Computed values

* Mn₈LaP₅ (Pmmn, no. 59): r2SCAN enthalpy of formation -0.68 eV/atom